Computed values

VW7 (space group P4/mmm) by DFT (PBEsol) → unit cell volume (8 atoms) 122.8 Å³
Ca2Ir (space group Fm-3m) by r2SCAN meta-GGA → conventional cell volume (Z = 4) 320.6 Å³, volume per atom 26.72 Å³
orthorhombic Ti$_{2}$W$_{2}$CN (space group Imm2, #44) by r2SCAN meta-GGA → unit-cell volume (Z = 2) 149.7 Å³
tetragonal ZrAuGe$_{2}$ (space group P4/nmm, #129) by r2SCAN meta-GGA → cell volume (Z = 2) 145.1 Å³
orthorhombic SrMgCl$_{4}$ (space group Cmc2$_{1}$, #36) by DFT (PBE) → unit cell volume 625.5 Å³, number of formula units Z 4, volume per atom 26.06 Å³
tetragonal SrCuPH (space group P4/nmm, #129) by r2SCAN meta-GGA → unit cell volume 134.1 Å³, number of atoms in the cell 8, volume per atom 16.76 Å³
monoclinic Na$_{3}$Ni$_{2}$ScO$_{6}$ (space group C2/m, #12) by r²SCAN+U → conventional cell volume 250.8 Å³, number of formula units Z 2
tetragonal WMoSi$_{2}$ (space group P4mm, #99) by AM05 → cell volume 55.05 Å³, number of formula units Z 1, volume per atom 13.76 Å³
orthorhombic CsY$_{2}$CuS$_{4}$ (space group Cmcm, #63) by r²SCAN+rVV10 → unit cell volume 765.8 Å³, number of formula units Z 4
tetragonal KAuH$_{3}$ (space group I4/mmm, #139) by PET-MAD-S 1.6 (machine-learned potential) → unit cell volume (20 atoms) 274.0 Å³
Ti2ZnNi3Al2 (space group P-4m2) by MACE-MPA-0 (machine-learned potential) → cell volume V (8 atoms) 105.4 Å³
tetragonal CaLa$_{5}$S$_{8}$ (space group I$\bar{4}$, #82) by r2SCAN meta-GGA → unit cell volume (Z = 2) 666.7 Å³
monoclinic ordered Ge$_{0.5}$Si$_{0.5}$O$_{2}$ (space group C2, #5) by PET-MAD-S 1.6 (machine-learned potential) → cell volume (24 atoms) 369.1 Å³
orthorhombic TiMoGe$_{2}$Si$_{2}$ (space group Amm2, #38) by HSE06 hybrid DFT → volume of the unit cell (12 atoms) 172.7 Å³, volume per atom 14.39 Å³
SnTiSe4 (space group P-42c) by r2SCAN meta-GGA → unit cell volume (12 atoms) 361.4 Å³
rhombohedral BaZn(CO$_{3}$)$_{2}$ (space group R$\bar{3}$, #148) by r2SCAN meta-GGA → unit cell volume (hexagonal axes) 372.0 Å³, number of formula units Z 3
monoclinic SrPb$_{2}$O$_{2}$Cl$_{2}$ (space group C2/m, #12) by r²SCAN+rVV10 → volume of the conventional unit cell 334.4 Å³, number of formula units Z 2
rhombohedral Na$_{4}$ZnBi$_{2}$ (space group R$\bar{3}$m, #166) by DFT (PBEsol) → unit cell volume (hexagonal axes) 701.7 Å³, number of formula units Z 3
Ba2Cu2SeSF2 (space group P4mm) by r2SCAN meta-GGA → conventional cell volume 157.8 Å³, number of atoms in the cell 8
orthorhombic Mo$_{5}$RuRhAl (space group Pmm2, #25) by r2SCAN meta-GGA → unit-cell volume (Z = 1) 119.4 Å³, volume per atom 14.92 Å³
orthorhombic PrNi (space group Cmcm, #63) by rev-vdW-DF2 → unit cell volume (Z = 4) 175.0 Å³
cubic Ag$_{2}$AuSn (space group F$\bar{4}$3m, #216) by r2SCAN meta-GGA → unit cell volume (16 atoms) 305.6 Å³, volume per atom 19.10 Å³
tetragonal Ta$_{3}$NbW$_{2}$ (space group P4/mmm, #123) by r²SCAN+rVV10 → unit cell volume 102.4 Å³, number of formula units Z 1
Ba3Sr2Sc4NbO13 (space group P-1) by r2SCAN meta-GGA → unit cell volume 342.9 Å³, number of atoms in the cell 23
trigonal PdAg$_{2}$ (space group P$\bar{3}$m1, #164) by HSE06 hybrid DFT → cell volume V (Z = 1) 49.87 Å³
SnCuO2 (space group P4mm) by DFT-LDA → unit-cell volume (4 atoms) 59.45 Å³, volume per atom 14.86 Å³
cubic Al$_{4}$SbAs$_{3}$ (space group Pm$\bar{3}$m, #221) by DFT (PBEsol) → cell volume V 155.4 Å³, number of formula units Z 1
cubic YCd$_{3}$ (space group Fm$\bar{3}$m, #225) by DFT-LDA → volume of the unit cell (Z = 4) 333.9 Å³, volume per atom 20.87 Å³
Mn7PoO12 (space group Pmm2) by r2SCAN meta-GGA → unit cell volume 424.0 Å³, number of formula units Z 2
monoclinic Mn$_{2}$WO$_{7}$ (space group Cc, #9) by r²SCAN+U+rVV10 → cell volume (40 atoms) 396.8 Å³
tetragonal Y$_{5}$Mg$_{4}$Zr (space group P4/mmm, #123) by r2SCAN meta-GGA → volume of the conventional unit cell (Z = 1) 278.6 Å³, volume per atom 27.86 Å³
tetragonal EuLu$_{3}$Hg$_{2}$Cd$_{2}$ (space group P$\bar{4}$m2, #115) by MACE-MPA-0 (machine-learned potential) → unit-cell volume (8 atoms) 205.3 Å³